| Formula | Space group | Case | Theory | Remark | Result |
|---|---|---|---|---|---|
| Bi₂OSr₄ | I4mm | hole-type charge carriers | r2SCAN with spin–orbit coupling | The undoped crystal's own electrons and holes change the coefficient by 10 μV/K or more up to 10¹⁸ per cm³ at 900 K, and the second set's often at heavier doping and lower temperature too. Those values hang on the gap, and on giving electrons and holes the same relaxation time. r2SCAN usually makes a gap too narrow. HSE06 gives these bands a gap of 0.88 eV | highest power factor over relaxation time (300 K) 5.0 ×10¹⁰ W/(m K² s); highest power factor over relaxation time (600 K) 13 ×10¹⁰ W/(m K² s); highest power factor over relaxation time (900 K) 20 ×10¹⁰ W/(m K² s) |
| BeN₄Si₂Zn | I4̄ | hole-type charge carriers | r2SCAN with spin–orbit coupling | - | highest power factor over relaxation time (300 K) 23 ×10¹⁰ W/(m K² s); highest power factor over relaxation time (600 K) 55 ×10¹⁰ W/(m K² s); highest power factor over relaxation time (900 K) 69 ×10¹⁰ W/(m K² s) |
| Ga₂GeMgN₄ | I4̄2m | conduction electrons | r2SCAN with spin–orbit coupling | - | highest power factor over relaxation time (300 K) 1.9 ×10¹⁰ W/(m K² s); highest power factor over relaxation time (600 K) 5.1 ×10¹⁰ W/(m K² s); highest power factor over relaxation time (900 K) 9.2 ×10¹⁰ W/(m K² s) |
| chalcopyrite MgP₂Sn | - | hole-type charge carriers | r2SCAN with spin–orbit coupling | - | highest power factor over relaxation time (with a coefficient of at least 100 microvolt per K, 300 K) 16 ×10¹⁰ W/(m K² s) |
| CuAu-ordered In₀.₅Al₀.₅As | P4̄m2 | conduction electrons | HSE06 with spin–orbit coupling | - | highest power factor over relaxation time (300 K) 3.7 ×10¹⁰ W/(m K² s); highest power factor over relaxation time (600 K) 18 ×10¹⁰ W/(m K² s); highest power factor over relaxation time (900 K) 46 ×10¹⁰ W/(m K² s) |
| O₉RhV₃ | C2/c | hole-type charge carriers | HSE06 with spin–orbit coupling | - | highest power factor over relaxation time (300 K) 12 ×10¹⁰ W/(m K² s); highest power factor over relaxation time (600 K) 12 ×10¹⁰ W/(m K² s); highest power factor over relaxation time (900 K) 11 ×10¹⁰ W/(m K² s) |
| ordered Hg₀.₇₅Zn₀.₂₅S | P4̄3m | hole-type charge carriers | HSE06 with spin–orbit coupling | - | highest power factor over relaxation time (300 K) 17 ×10¹⁰ W/(m K² s); highest power factor over relaxation time (600 K) 46 ×10¹⁰ W/(m K² s); highest power factor over relaxation time (900 K) 80 ×10¹⁰ W/(m K² s) |
| zinc-blende AlN | - | conduction electrons | HSE06 with spin–orbit coupling | - | highest power factor over relaxation time (300 K) 7.8 ×10¹⁰ W/(m K² s); highest power factor over relaxation time (600 K) 22 ×10¹⁰ W/(m K² s); highest power factor over relaxation time (900 K) 39 ×10¹⁰ W/(m K² s) |
| LaMg₂N₄Ta | Pmn2₁ | conduction electrons | r2SCAN with spin–orbit coupling | - | highest power factor over relaxation time (300 K) 3.2 ×10¹⁰ W/(m K² s); highest power factor over relaxation time (600 K) 8.5 ×10¹⁰ W/(m K² s); highest power factor over relaxation time (900 K) 17 ×10¹⁰ W/(m K² s) |
| In2TeSe | P-6m2 | holes | HSE06 with spin–orbit coupling | - | highest power factor over relaxation time (300 K) 3.8 ×10¹⁰ W/(m K² s) |
| ordered GeTe₀.₈₇₅Se₀.₁₂₅ | R3m | conduction electrons | HSE06 with spin–orbit coupling | - | highest power factor over relaxation time (with a coefficient of at least 100 microvolt per K, 300 K) 2.6 ×10¹⁰ W/(m K² s) |
| OSeTh | P4/nmm | hole-type charge carriers | r2SCAN with spin–orbit coupling | The undoped crystal's own electrons and holes change the coefficient by 10 μV/K or more up to 10¹⁸ per cm³ at 900 K, and the second set's often at heavier doping and lower temperature too. Those values hang on the gap, and on giving electrons and holes the same relaxation time. r2SCAN usually makes a gap too narrow. HSE06 gives these bands a gap of 1.36 eV | highest power factor over relaxation time (300 K) 4.7 ×10¹⁰ W/(m K² s); highest power factor over relaxation time (600 K) 14 ×10¹⁰ W/(m K² s); highest power factor over relaxation time (900 K) 24 ×10¹⁰ W/(m K² s) |
| AgCuSnTe₄Zn | I4̄ | conduction electrons | r2SCAN with spin–orbit coupling | The undoped crystal's own electrons and holes change the coefficient by 10 μV/K or more up to 10¹⁹ per cm³ at 300 K, up to 10²⁰ at 600 K and up to 10²⁰ at 900 K, and the second set's often at heavier doping and lower temperature too. Those values hang on the overlap, and on giving electrons and holes the same relaxation time. r2SCAN can close a real gap. HSE06 gives these bands a gap of 0.24 eV | highest power factor over relaxation time (300 K) 3.0 ×10¹⁰ W/(m K² s); highest power factor over relaxation time (600 K) 10 ×10¹⁰ W/(m K² s); highest power factor over relaxation time (900 K) 19 ×10¹⁰ W/(m K² s) |
| CuS2F | C2221 | electrons | r2SCAN with spin–orbit coupling | The undoped crystal's own electrons and holes change the coefficient by 10 μV/K or more up to 10²¹ per cm³ at 300 K, up to 10²¹ at 600 K and up to 10²¹ at 900 K, and the second set's often at heavier doping and lower temperature too. Those values hang on the overlap, and on giving electrons and holes the same relaxation time. r2SCAN can close a real gap. HSE06 gives these bands no gap | highest power factor over relaxation time (300 K) 0.33 ×10¹⁰ W/(m K² s); highest power factor over relaxation time (600 K) 1.3 ×10¹⁰ W/(m K² s); highest power factor over relaxation time (900 K) 3.0 ×10¹⁰ W/(m K² s) |
| BiMgO(AsO4) | P-1 | electrons | r2SCAN with spin–orbit coupling | - | highest power factor over relaxation time (300 K) 13 ×10¹⁰ W/(m K² s); highest power factor over relaxation time (600 K) 23 ×10¹⁰ W/(m K² s); highest power factor over relaxation time (900 K) 26 ×10¹⁰ W/(m K² s) |
| Br₁₂CoSc₇ | R3̄ | conduction electrons | r2SCAN with spin–orbit coupling | The undoped crystal's own electrons and holes change the coefficient by 10 μV/K or more up to 10²⁰ per cm³ at 300 K, up to 10²¹ at 600 K and up to 10²¹ at 900 K, and the second set's often at heavier doping and lower temperature too. Those values, of which some even have their sign reversed, hang on the gap, and on giving electrons and holes the same relaxation time. r2SCAN usually makes a gap too narrow. HSE06 gives these bands a gap of 0.64 eV; The electrons are so heavy that they may hop rather than move in bands, which the calculation assumes | highest power factor over relaxation time (300 K) 3.1 ×10¹⁰ W/(m K² s); highest power factor over relaxation time (600 K) 0.73 ×10¹⁰ W/(m K² s) |
| P₃SiSn | Pnma | conduction electrons | HSE06 with spin–orbit coupling | - | highest power factor over relaxation time (600 K) 0.0037 ×10¹⁰ W/(m K² s); highest power factor over relaxation time (900 K) 0.054 ×10¹⁰ W/(m K² s) |
| K-dawsonite (KAl(CO₃)(OH)₂) | - | conduction electrons | r2SCAN with spin–orbit coupling | - | highest power factor over relaxation time (300 K) 5.3 ×10¹⁰ W/(m K² s); highest power factor over relaxation time (600 K) 12 ×10¹⁰ W/(m K² s); highest power factor over relaxation time (900 K) 18 ×10¹⁰ W/(m K² s) |
| As₂BCs₃ | C2/c | conduction electrons | HSE06 with spin–orbit coupling | - | highest power factor over relaxation time (300 K) 10 ×10¹⁰ W/(m K² s); highest power factor over relaxation time (600 K) 26 ×10¹⁰ W/(m K² s); highest power factor over relaxation time (900 K) 34 ×10¹⁰ W/(m K² s) |
| AuBaSe₃ | P2₁/m | hole-type charge carriers | HSE06 with spin–orbit coupling | - | highest power factor over relaxation time (300 K) 0.11 ×10¹⁰ W/(m K² s) |
| Ag₂AlBO₄ | I4̄ | conduction electrons | r2SCAN with spin–orbit coupling | - | highest power factor over relaxation time (300 K) 2.6 ×10¹⁰ W/(m K² s); highest power factor over relaxation time (600 K) 7.3 ×10¹⁰ W/(m K² s); highest power factor over relaxation time (900 K) 13 ×10¹⁰ W/(m K² s) |
| CN₂O₂Y₂ | P3̄m1 | hole-type charge carriers | HSE06 with spin–orbit coupling | - | highest power factor over relaxation time (300 K) 18 ×10¹⁰ W/(m K² s); highest power factor over relaxation time (600 K) 37 ×10¹⁰ W/(m K² s); highest power factor over relaxation time (900 K) 50 ×10¹⁰ W/(m K² s) |
| chalcopyrite N₂SnZn | - | conduction electrons | r2SCAN with spin–orbit coupling | The undoped crystal's own electrons and holes change the coefficient by 10 μV/K or more up to 10¹⁸ per cm³ at 600 K and up to 10¹⁸ at 900 K, and the second set's often at heavier doping and lower temperature too. Those values hang on the gap, and on giving electrons and holes the same relaxation time. r2SCAN usually makes a gap too narrow. HSE06 gives these bands a gap of 1.18 eV | highest power factor over relaxation time (with a coefficient of at least 100 microvolt per K, 900 K) 4.8 ×10¹⁰ W/(m K² s) |
| BRh₃Zr | Pm3̄m | conduction electrons | HSE06 with spin–orbit coupling | - | highest power factor over relaxation time (300 K) 2.2 ×10¹⁰ W/(m K² s); highest power factor over relaxation time (600 K) 8.0 ×10¹⁰ W/(m K² s); highest power factor over relaxation time (900 K) 19 ×10¹⁰ W/(m K² s) |